crystal, space group, theory, result
Mg3Pd12Zn intermetallic, P4/mmm, r2SCAN, volume-normalised absorption cross-section of a small spherical particle in water over 400–700 nm 17 μm²/μm³; volume-normalised absorption cross-section of a small spherical particle in water over 700–1350 nm 5.2 μm²/μm³
Y2SnS (yttrium tin sulfide), R3m, r2SCAN, ρλ figure of merit along the worst transport axis 24.9 ×10⁻¹⁶ Ω m²